DFT results

compound; symmetry; theory; energy separation ΔE to the next valence band [eV]
tetragonal cadmium diphosphide; I4_122; r2SCAN meta-GGA; 0.68
tetragonal Ag2ScGaS4; I-4; r2SCAN meta-GGA; 0.21